Calculated properties

## SnPt₂S₂Se₄ in P3m1, neutral antisite S on the Pt sublattice (next to 6 Se), relative to the pure elements, supercell of 36 atoms
TM results
remark: doubtful: it includes the strain energy of another functional's geometry
defect formation energy: 2.01 eV

## KRuO₃ in R3̄, neutral missing K atom, relative to the pure elements, supercell of 70 atoms
PET-OMAD-S (machine-learned potential) results
defect formation energy: 2.30 eV